- monoclinic magnesium platinum fluoride (MgPtF6) (C2/m): r2SCAN+rVV10 electron mass (at 6° from [101]) 1.5 m_e, electron mass (along b) 6.2 m_e, electron mass (at 6° from [10−1]) 18 m_e
- cubic ZnS(100) on a Cu2ZnGeS4(001) substrate: r2SCAN+rVV10 work of separation 1.45 J/m², shortest distance across 2.25 Å, interface dipole 0.74 eV
- orthorhombic beryllium hafnium telluride (BeHfTe) (Cmcm): r2SCAN+rVV10 volume 20.0 Å³ per atom
- Nb3Mo2 (I4/mmm), neutral Nb vacancy (14-fold site), 25-atom cell, Mo-rich: PBEsol defect formation energy 3.95 eV
- Ca2CuIn (P4/mmm), on the lattice of Ca2AgIn: r2SCAN (remark: doubtful) mean Fermi velocity 5.118 10⁵ m/s
- tetragonal intermetallic MgPd2Zn (P4/mmm): HSE06 calculated band gap 0.00 eV
- triclinic Na2LiIBr6 (P1): r2SCAN+rVV10 calculated least direct gap with spin-orbit coupling 1.67 eV
- monoclinic barium disulfide (C2/c), p-type carriers: r2SCAN + spin-orbit coupling Seebeck coefficient at 600 K (doping 1e+18 per cm³) 767 μV/K, Seebeck coefficient at 600 K (doping 1e+19 per cm³) 569 μV/K, Seebeck coefficient at 600 K (doping 1e+20 per cm³) 372 μV/K, Seebeck coefficient at 600 K (doping 1e+21 per cm³) 182 μV/K